[r²SCAN+rVV10] InSbTe₃ (R3m): formation energy = -0.26 eV per atom